When Li₂VHO₂ (P3̄m1) is calculated with derived from displacements and Berry phases for the dielectric response (r²SCAN), the mean wavenumber of the polar vibrational modes is 335 cm-1.